Calculated properties

r²SCAN gives cubic GaMoCo₂ (space group Fm3̄m) a volume-normalised absorption cross-section of a small spherical particle in water over 400–700 nm of 5.8 μm²/μm³ and a volume-normalised absorption cross-section of a small spherical particle in water over 700–1350 nm of 2.0 μm²/μm³. r²SCAN predicts that Hf6MoWCo4 (space group I4/mmm) has an E_form of -0.15 eV atom⁻¹. HSE06+SOC predicts that In0.75Al0.25As0.375Sb0.625/In0.6875Al0.3125As0.1875Sb0.8125 on InAs0.3125Sb0.6875(001) has an Ec(In₀.₆₈₇₅Al₀.₃₁₂₅As₀.₁₈₇₅Sb₀.₈₁₂₅) - Ec(In₀.₇₅Al₀.₂₅As₀.₃₇₅Sb₀.₆₂₅) of 0.184 eV, an Ev(In₀.₇₅Al₀.₂₅As₀.₃₇₅Sb₀.₆₂₅) - Ev(In₀.₆₈₇₅Al₀.₃₁₂₅As₀.₁₈₇₅Sb₀.₈₁₂₅) of -0.021 eV, a theoretical energy gap of In₀.₇₅Al₀.₂₅As₀.₃₇₅Sb₀.₆₂₅ of 0.279 eV and a theoretical energy gap of In₀.₆₈₇₅Al₀.₃₁₂₅As₀.₁₈₇₅Sb₀.₈₁₂₅ of 0.443 eV. r2SCAN+U predicts that orthorhombic VAlCsF₆ (space group Imma) has an Al quadrupolar coupling constant CQ (absolute value) of 4.84 MHz, a highest nuclear quadrupole resonance frequency of aluminum of 1.45 MHz, an electric field gradient Vzz at V of -2.39 ×10²¹ V/m², a quadrupole asymmetry parameter for vanadium of 0.27, a V quadrupolar coupling constant CQ (absolute value) of 3.00 MHz and a highest nuclear quadrupole resonance frequency of vanadium of 0.638 MHz. PET-OMat-S+D3(BJ) (machine-learned potential) gives CdGa4Bi4Se (space group R3m) a cell volume per atom of 31.7 Å3/atom. r²SCAN gives KYSiS4 (space group P21) a spontaneous polarization of 10.1 μC cm⁻², an upper bound on the polarization switching barrier of 8.8 meV atom⁻¹, a polar double-well depth (upper bound) of 8.8 meV atom⁻¹, an ideal polarisation reversal field (upper limit) of 8.7 MV/cm and an energy of the nonpolar reference structure relative to the polar phase of 8.8 meV atom⁻¹. r²SCAN gives monoclinic Mg₃SrGeN₄ (space group Cm) a mass density of 4.07 g/cc, a decomposition energy (negative if stable) of 66 meV atom⁻¹ and a cohesive energy of 4.16 eV atom⁻¹. r2SCAN+rVV10 gives trigonal ordered MoTe₀.₅Se₁.₅ (space group P3m1) (at T = 300 K) a frequency ω at which the normalized cumulative κL of 100 nm grains reaches 50% of 79 cm⁻¹ and a frequency ω at which the normalized cumulative κL of 100 nm grains reaches 90% of 131 cm⁻¹.